Simulation summary

In3 La2 Pt4 Si1 [#115] / r2SCAN meta-GGA / density of states at the Fermi level 0.56 per eV per atom
Pd3 Sn1 Sr3 [#63] / r2SCAN meta-GGA / density of states at the Fermi level 0.50 per eV per atom
Al3 Ir1 La2 [#166] / r2SCAN meta-GGA / density of states at the Fermi level 0.37 per eV per atom
N2 Np1 Sb1 U1 [#107] / r2SCAN meta-GGA / density of states at the Fermi level 0.096 per eV per atom
Cu2 La5 [#15] / r2SCAN meta-GGA / density of states at the Fermi level 1.03 per eV per atom
Mg9 Pd3 Sr1 [#12] / r2SCAN meta-GGA / density of states at the Fermi level 0.42 per eV per atom
La3BiO2 [I4/mmm] / r2SCAN meta-GGA / density of states at the Fermi level 0.63 per eV per atom
Cd1 Cu1 Dy1 [#189] / r2SCAN meta-GGA / density of states at the Fermi level 0.59 per eV per atom